Simulation summary

We ran DFT (r2SCAN) on rhombohedral Sr₇Nb₂O₁₂ in R32, #155 and found that its magnetic moment is 0.00 μB per formula unit.
When orthorhombic LiCaAs in Pnma, #62 is calculated with r2SCAN+rVV10, the magnetic moment per formula unit is 0.00 μB.